Q: What does PET-MAD-S 1.6 (machine-learned potential) give for SrMgPd2 in R-3m?
A: The volume of the unit cell (hexagonal axes, Z = 3) is 276.2 Å³ and the volume per atom is 23.02 Å³.

Q: What does DFT-PBEsol give for SnCd4SeTe4 in Fmmm?
A: The cell volume V is 1071 Å³ and the number of formula units Z is 4.

Q: What does DFT (LDA) give for SnS in P6_3/mmc?
A: The unit-cell volume (4 atoms) is 91.84 Å³.

Task: estimate the DFT-r2SCAN result for LaScO3 in I4/mcm.
Answer: unit cell volume (20 atoms) 263.8 Å³ and volume per atom 13.19 Å³

Task: estimate the DFT-PBEsol result for CuAgAl2STe3 in P1.
Answer: conventional cell volume 206.3 Å³ and number of atoms in the cell 8

Task: estimate the DFT-r2SCAN result for Al3In3SbAs5 in Cm.
Answer: cell volume V 651.4 Å³ and number of atoms in the cell 24

Task: estimate the PET-OMat-S (machine-learned potential) result for BaSr4Y4 in I4/mmm.
Answer: unit cell volume (18 atoms) 768.2 Å³

Task: estimate the DFT-PBEsol result for CaZr2Pt3 in P4/mmm.
Answer: unit cell volume (Z = 1) 117.6 Å³

Q: What does DFT-PBEsol give for CdIn4Sb4Se in R3m?
A: The unit cell volume (hexagonal axes) is 1004 Å³ and the number of formula units Z is 3.

Task: estimate the rMS-RPBEl result for Pd4Ag2AlZn in P4/mmm.
Answer: volume of the conventional unit cell (8 atoms) 119.9 Å³ and volume per atom 14.98 Å³

Q: What does DFT-r2SCAN give for MgHg3Se3Te in Pmm2?
A: The unit cell volume (8 atoms) is 240.8 Å³.

Q: What does DFT-PBEsol give for CaZn5Te6 in P3m1?
A: The volume of the conventional unit cell is 359.0 Å³ and the number of formula units Z is 1.

Q: What does OFR2 give for Y4P3Sb in Cmmm?
A: The cell volume V is 382.5 Å³ and the number of atoms in the cell is 16.

Q: What does r²SCAN0 give for IrAs3 in Im-3?
A: The volume of the conventional unit cell (32 atoms) is 601.6 Å³.

Task: estimate the DFT-r2SCAN result for Cd24Zn7CrO32 in Cm.
Answer: unit cell volume 1930 Å³, number of formula units Z 2 and volume per atom 15.08 Å³

Q: What does PBE+U give for EuAg2Sn3Sb in Pnma?
A: The volume of the unit cell (Z = 4) is 737.0 Å³.